Calculated properties

ZrMnRhGe (F-43m) by PET-OMat-S+D3(BJ) (machine-learned potential) → polycrystalline longitudinal elastic wave velocity v_l 5.792 km s⁻¹, transverse wave speed c_T in a polycrystalline solid 3.069 km s⁻¹, elastic Debye temperature θ_D 419.6 K